C12H8Br2MnN4 in No. 58 by r2SCAN+rVV10 -> convex hull distance ΔE_hull 280 meV atom⁻¹, cohesion energy 5.11 eV per atom, calculated density 1.97 g cm⁻³
Ir2BaO6 in No. 162, neutral iridium monovacancy (VIr), Ir-rich by r²SCAN -> E_f 3.82 eV
chalcopyrite Ga2AsP in No. 122, oxygen incorporated on the arsenic sublattice (OAs) by r2SCAN with HSE06 band edges -> zero-phonon line for electron capture in charge state 0 1.09 eV, E_rel (e⁻ capture at q = 0) 0.49 eV, avg. phonon energy (e⁻ capture at q = 0) 10 meV, lower bound on the electron–phonon coupling strength (Huang–Rhys S) for electron capture at defect charge 0 47.4, classical activation energy for non-radiative electron capture by a centre of charge 0 0.18 eV, luminescence band maximum for radiative capture of an electron by the defect with charge 0 0.60 eV
IrMgNaH4 in No. 11 by r²SCAN -> me* 0.59 m_0
cubic perovskite potassium niobium oxide, +3% uniaxial strain along [001] by AM05 -> median energy of optical transitions 4.423 eV, E(ε) − E(0) 12.21 meV atom⁻¹, σ_uniaxial (tensile > 0) 9.841 GPa
In3TiHf2 in No. 65 by r²SCAN -> ωp 3.81 eV, rms Fermi velocity ⟨v_F²⟩^(1/2) 4.77 ×10⁵ m/s, electrical resistivity times electron MFP 17.1 ×10⁻¹⁶ Ω m², plasma frequency along the direction where it is lowest 2.70 eV, largest principal value of ωp 4.43 eV, product of resistivity and electron mean free path along the most favourable axis 12.5 ×10⁻¹⁶ Ω m²
Y6C2NO3 in No. 12, at 2 GPa by PBEsol -> softest optical mode frequency at q = 0 (negative if unstable) 145.5 cm⁻¹
Ti2Cu3 on InAlP2(001) by r2SCAN with HSE06 band edges (remark: this method failed its lab check) -> n-type Schottky barrier 0.90 eV, p-type Schottky barrier 1.33 eV